Calculated properties

When CaPdGa6 (P4/mmm, No. 123) is calculated with DFT (LDA), the conventional cell volume is 143.0 Å³, the number of atoms in the cell is 8 and the volume per atom is 17.87 Å³.